| Crystal | Symmetry | Theory | Volume of the conventional unit cell (4 atoms) [Å³] | Volume per atom [Å³] |
|---|---|---|---|---|
| HfMoN2 | P4/mmm, tetragonal | MACE-MPA-0 (machine-learned potential) | 44.42 | 11.11 |